Computed values

CaHfSiO5 [C2/c, monoclinic]; HSE06+BSE; binding energy of the lowest direct exciton 0.967 eV; energy of the lowest bright exciton 5.784 eV; refractive index at 589 nm with excitons 1.912
FrRb2TaO4 [I-42m], -2% biaxial strain in the (001) plane; HSE06+BSE; binding energy of the lowest direct exciton 0.739 eV; refractive index at 589 nm with excitons 1.786
NaLiZrF6 [P312, trigonal]; HSE06+BSE; binding energy of the lowest direct exciton 3.517 eV; energy of the lowest bright exciton 6.303 eV; refractive index at 589 nm with excitons 1.562
Hf3SiO8 [Immm, orthorhombic]; HSE06+BSE; binding energy of the lowest direct exciton 0.557 eV; refractive index at 589 nm with excitons 2.083
NaBaLaBr6 [P3, trigonal]; HSE06+BSE (remark: doubtful); binding energy of the lowest direct exciton 0.976 eV; energy of the lowest bright exciton 4.393 eV; refractive index at 589 nm with excitons 2.049
KScS2 [P63/mmc, hexagonal]; HSE06+BSE; binding energy of the lowest direct exciton 0.586 eV; energy of the lowest bright exciton 3.049 eV; refractive index at 589 nm with excitons 2.633
ilmenite-type ZnTiO3 [R-3, rhombohedral], +2.4% equibiaxial strain in (0001); HSE06+BSE; binding energy of the lowest direct exciton 0.431 eV; energy of the lowest bright exciton 4.305 eV; refractive index at 589 nm with excitons 2.429
LaYTa2O8 [C2, monoclinic]; HSE06+BSE (remark: doubtful); binding energy of the lowest direct exciton 0.879 eV; energy of the lowest bright exciton 5.288 eV; refractive index at 589 nm with excitons 2.161
C2HgN2Se2 [P21/c, monoclinic]; G0W0+BSE; binding energy of the lowest direct exciton 1.042 eV; energy of the lowest bright exciton 3.919 eV; refractive index at 589 nm with excitons 2.018
LiAlO2 [I-42d], I-42d order; HSE06+BSE (remark: doubtful: the result may have an error that comes from the set-up or the analysis); binding energy of the lowest direct exciton 0.859 eV
K4SeSO6 [P3m1, trigonal], -3% (0001) biaxial strain, out-of-plane dimension fixed; HSE06+BSE; binding energy of the lowest direct exciton 2.028 eV; energy of the lowest bright exciton 4.242 eV; refractive index at 589 nm with excitons 1.746
CdTa2O6 [C2/m]; HSE06+BSE; binding energy of the lowest direct exciton 0.647 eV; refractive index at 589 nm with excitons 2.147